* K4CeAc3S8 in R-3m: r2SCAN+rVV10 average electron effective mass 15.00 mₑ